{"compound": "MgNiZrO4", "space_group": "P2/c", "method": "r2SCAN+U", "atomic volume [Å^3/atom]": 11}
{"compound": "La2Pd4Sn3Sb", "space_group": "P-4m2", "method": "DFT (r2SCAN)", "real part of the dielectric constant at a wavelength of 633 nm": -4.6, "imaginary part of the relative permittivity at 633 nm": 15}
{"compound": "Ti6Co7Al16", "space_group": "Fm-3m", "system": "(111) surface, ending in 3 Ti over 3 Al", "method": "DFT (r2SCAN)", "E_vac − EF [eV]": 4.0}
{"compound": "post-aragonite strontium carbonate", "space_group": "Pmmn", "method": "r2SCAN shifted to the HSE06 gap", "refractive index n along [100] at λ = 589 nm": 1.61, "nb(589 nm)": 1.80, "refractive index n in the crystallographic c direction at λ = 589 nm": 1.77, "experimental value": "SrCO3 (Pnma): refractive index 1.61 (at 589 nm)"}
{"compound": "Ba2Fe2As4O11", "space_group": "I4/mcm", "method": "r2SCAN+U and HSE06", "maximum polar-mode LO frequency ωLO [1/cm]": 896}
{"compound": "Ac4O4(PO4)Cl", "space_group": "Pmn21", "method": "DFT (r2SCAN)", "atomic volume [Å^3/atom]": 18}
{"compound": "RhInSb2", "space_group": "C2/c", "method": "r2SCAN+rVV10", "mass density [g/cm3]": 8.08, "formation energy with respect to competing phases [meV/atom]": 65, "cohesive energy (E_coh) [eV atom⁻¹]": 3.87, "Fermi-level density of states [per eV per atom]": 0.22}
{"compound": "gamma′-GaSe", "space_group": "R-3m", "method": "r2SCAN+rVV10", "root-mean-square displacement of gallium along the c axis at 298 K [Å]": 0.117, "root mean square atomic displacement (Ga, ⊥ c, 298 K) [Å]": 0.103, "root-mean-square displacement of selenium along the c axis at 298 K [Å]": 0.120, "root mean square atomic displacement (Se, ⊥ c, 298 K) [Å]": 0.096}
{"compound": "α-Cu2P2O7", "space_group": "C2/c", "system": "(001) surface, ending in Cu over 2 O", "method": "DFT (r2SCAN)", "onset of empty surface states below the bulk CB edge [eV]": 0.21, "direction-averaged surface stress (tensile positive) [N/m]": -1.5}
{"compound": "ordered Ru2CS0.5Se0.5", "space_group": "P-6m2", "method": "vdW-DF2", "formation energy from the elements [eV atom⁻¹]": 0.3}
{"compound": "LaHBr2", "space_group": "P63/mmc", "system": "at 600 K", "method": "r2SCAN+rVV10", "κph [W/m·K]": 2.8, "phonon thermal conductivity of the isotopically pure crystal [W/m·K]": 2.8, "lattice thermal conductivity including grain-boundary scattering (100 nm grains) [W/m·K]": 2.1, "phononic thermal diffusivity [mm²/s]": 1.9, "heat capacity at constant volume (Cv) [MJ/(m³ K)]": 1.49, "mode-heat-capacity-weighted average anharmonic linewidth as a percentage of frequency": 3.7}
{"compound": "ScRuNiSi2(100)", "space_group": "I-4m2", "system": "5.8 Å slab", "method": "HSE12s", "D(E) averaged from about 0.2 eV below to about 0.2 eV above EF [states/eV per atom]": 0.477}
{"compound": "SrVF5", "space_group": "C2/c", "method": "hybrid DFT (HSE06)", "high-frequency dielectric constant ε∞": 2.09, "index of refraction (n)": 1.44, "n_max − n_min": 0.037, "below-gap reflectance": 0.033, "electronic polarizability [Å³ per formula unit]": 7.15}
{"compound": "Sc2AgGa3", "space_group": "Pmm2", "method": "DFT (r2SCAN)", "atomic volume [Å^3/atom]": 18}
{"compound": "dhcp Co", "space_group": "P63/mmc", "method": "DFT (r2SCAN)", "bulk modulus B0 [GPa]": 223, "experimental value": "Co (hcp, P63/mmc): bulk modulus 186 GPa"}
{"compound": "Ti3AlC", "space_group": "Cmcm", "method": "DFT (r2SCAN)", "L*": 75, "CIELAB a*": 0.00, "b* (CIELAB color)": 3, "chroma C*": 3}
{"compound": "Fm-3m MnS(100) on Pbca HfO2(010)", "method": "r2SCAN+rVV10", "work of interfacial separation [J m-2]": 1.79, "closest atomic contact across the interface [Å]": 2.02, "interfacial dipole energy [eV]": -0.744}
{"compound": "ZrH2I2Br2", "space_group": "C2/m", "method": "r2SCAN+rVV10 shifted to the HSE06 gap", "static index of refraction (electronic only)": 2.20, "high-frequency dielectric constant ε∞": 4.86, "n(589 nm)": 2.64, "Δn (long-wavelength limit)": 0.155, "birefringence Δn at 589 nm": 0.823, "direct absorption edge (α = 1 μm⁻¹) [eV]": 2.07}
{"compound": "CdMg2S2Se", "space_group": "Cmc21", "method": "PET-OMAD-S (machine-learned potential)", "atomic volume [Å^3/atom]": 24}
{"compound": "AlxGa1−xN (x = 0.9375)/AlxGa1−xN (x = 0.625) heterojunction, strained to GaN (0001)", "method": "HSE06 with spin–orbit coupling", "remark": "this method failed a lab check: barrier for holes", "valence-band edge of the first layer above that of the second layer [eV]": -0.141}
{"compound": "orthorhombic silicon disulfide", "space_group": "Ibam", "system": "phosphorus atom occupying a silicon lattice site", "method": "r2SCAN+rVV10 with HSE06 band edges", "emission linewidth at 300 K for hole capture by the 0 charge state [eV]": 0.53}
{"compound": "PON3H6", "space_group": "P21/c", "method": "r2SCAN+rVV10 shifted to the HSE06 gap", "refractive index n at 37° from [100] (λ = 589 nm)": 1.57, "nb(589 nm)": 1.61, "refractive index at 589 nm at 31° to the c axis": 1.63}
{"compound": "CuHgInTe3", "space_group": "Cm", "method": "HSE06 with spin–orbit coupling", "smallest eigenvalue of the electron effective-mass tensor [m_0]": 0.048, "largest principal electron effective mass [m_0]": 0.057, "electron DOS mass mde [m_0]": 0.046, "conduction band effective density of states Nc at 300 K [cm⁻³]": 2.5e+17, "mh* [m_0]": 0.38, "minimum hole effective mass over all directions [m_0]": 0.24}
{"compound": "BiOCl on Bi2Te3", "method": "r2SCAN+rVV10", "interlayer binding energy per unit area [meV/Å^2]": 11.9, "vertical distance between the layers [Å]": 3.46, "interface dipole potential step [eV]": -0.0446}